DFT results

compound, symmetry, functional, remark, result
NaSr3SbO6, R-3c, r²SCAN, -, upper limit of the phonon spectrum 648 cm^-1; first moment of the normalized phonon density of states 294 cm^-1; Debye characteristic temperature from the first moment of the phonon spectrum 564 K; largest phonon band gap 23 cm^-1; zero-point energy 54.7 meV/atom; mass-specific isochoric heat capacity at 298 K 0.450 J/(g K)
Ba2Cr3As2O2, I4/mmm, r²SCAN, -, upper limit of the phonon spectrum 585 cm^-1; first moment of the normalized phonon density of states 197 cm^-1; Debye characteristic temperature from the first moment of the phonon spectrum 378 K; largest phonon band gap 9 cm^-1; zero-point energy 36.7 meV/atom; mass-specific isochoric heat capacity at 298 K 0.334 J/(g K)
Sr2InAlO5, #36, r²SCAN, -, upper limit of the phonon spectrum 812 cm^-1; highest Γ-point LO phonon wavenumber 812 cm^-1; first moment of the normalized phonon density of states 326 cm^-1; Debye characteristic temperature from the first moment of the phonon spectrum 626 K; largest phonon band gap 16 cm^-1; zero-point energy 60.7 meV/atom
Sr3EuCl8, #139, r²SCAN+rVV10, -, upper limit of the phonon spectrum 226 cm^-1; highest Γ-point LO phonon wavenumber 225 cm^-1; first moment of the normalized phonon density of states 138 cm^-1; Debye characteristic temperature from the first moment of the phonon spectrum 264 K; largest phonon band gap 0 cm^-1; zero-point energy 25.6 meV/atom
LaBi2O4I, #123, r²SCAN, -, upper limit of the phonon spectrum 523 cm^-1; highest Γ-point LO phonon wavenumber 507 cm^-1; first moment of the normalized phonon density of states 229 cm^-1; Debye characteristic temperature from the first moment of the phonon spectrum 440 K; largest phonon band gap 0 cm^-1; zero-point energy 42.6 meV/atom
Rh2(SeO3)3, P63/m, r²SCAN, -, upper limit of the phonon spectrum 879 cm^-1; highest Γ-point LO phonon wavenumber 879 cm^-1; first moment of the normalized phonon density of states 380 cm^-1; Debye characteristic temperature from the first moment of the phonon spectrum 730 K; largest phonon band gap 151 cm^-1; zero-point energy 70.8 meV/atom
Ho3CuGeS7, #173, r²SCAN, -, upper limit of the phonon spectrum 436 cm^-1; highest Γ-point LO phonon wavenumber 436 cm^-1; first moment of the normalized phonon density of states 204 cm^-1; Debye characteristic temperature from the first moment of the phonon spectrum 390 K; largest phonon band gap 30 cm^-1; zero-point energy 37.8 meV/atom
Pd5AgP, #123, r²SCAN, -, upper limit of the phonon spectrum 322 cm^-1; first moment of the normalized phonon density of states 153 cm^-1; Debye characteristic temperature from the first moment of the phonon spectrum 294 K; largest phonon band gap 44 cm^-1; zero-point energy 28.5 meV/atom; mass-specific isochoric heat capacity at 298 K 0.247 J/(g K)
β-CuB4O7, -, r²SCAN, -, upper limit of the phonon spectrum 1307 cm^-1; highest Γ-point LO phonon wavenumber 1307 cm^-1; first moment of the normalized phonon density of states 660 cm^-1; Debye characteristic temperature from the first moment of the phonon spectrum 1267 K; largest phonon band gap 0 cm^-1; zero-point energy 122.8 meV/atom
C7H7ClCoN2O4, #15, r²SCAN+rVV10, -, upper limit of the phonon spectrum 3274 cm^-1; highest Γ-point LO phonon wavenumber 3274 cm^-1; first moment of the normalized phonon density of states 1004 cm^-1; Debye characteristic temperature from the first moment of the phonon spectrum 1926 K; largest phonon band gap 1340 cm^-1; zero-point energy 186.8 meV/atom
LiLaS2, P21/c, r²SCAN, -, upper limit of the phonon spectrum 477 cm^-1; highest Γ-point LO phonon wavenumber 477 cm^-1; first moment of the normalized phonon density of states 213 cm^-1; Debye characteristic temperature from the first moment of the phonon spectrum 408 K; largest phonon band gap 59 cm^-1; zero-point energy 39.6 meV/atom
ordered Mg0.25Zn0.75S, #215, r²SCAN, -, upper limit of the phonon spectrum 402 cm^-1; highest Γ-point LO phonon wavenumber 397 cm^-1; first moment of the normalized phonon density of states 223 cm^-1; Debye characteristic temperature from the first moment of the phonon spectrum 427 K; largest phonon band gap 40 cm^-1; zero-point energy 41.4 meV/atom
MgZr3N4, #139, r²SCAN, -, upper limit of the phonon spectrum 590 cm^-1; first moment of the normalized phonon density of states 356 cm^-1; Debye characteristic temperature from the first moment of the phonon spectrum 683 K; largest phonon band gap 8 cm^-1; zero-point energy 66.2 meV/atom; mass-specific isochoric heat capacity at 298 K 0.435 J/(g K)
ordered TiGe0.5Si0.5, #11, r²SCAN, "may be too low, without LO-TO splitting", upper limit of the phonon spectrum 460 cm^-1
Ni2CoTeO6, #146, r²SCAN+U, -, upper limit of the phonon spectrum 700 cm^-1; highest Γ-point LO phonon wavenumber 688 cm^-1; first moment of the normalized phonon density of states 371 cm^-1; Debye characteristic temperature from the first moment of the phonon spectrum 711 K; largest phonon band gap 19 cm^-1; zero-point energy 68.9 meV/atom
Rb2Te5, #12, r²SCAN+rVV10, -, upper limit of the phonon spectrum 170 cm^-1; first moment of the normalized phonon density of states 79 cm^-1; Debye characteristic temperature from the first moment of the phonon spectrum 151 K; largest phonon band gap 17 cm^-1; zero-point energy 14.7 meV/atom; mass-specific isochoric heat capacity at 298 K 0.213 J/(g K)